According to DFT-r2SCAN, Au2CdAl2 (space group P-4m2, #115) has a unit cell volume of 116.6 Å³, a number of formula units Z of 1 and a volume per atom of 23.32 Å³.
At the r2SCAN+rVV10 level, Mg2MnN2 (space group I4/mmm, #139) shows a unit cell volume of 117.1 Å³, a number of atoms in the cell of 10 and a volume per atom of 11.71 Å³.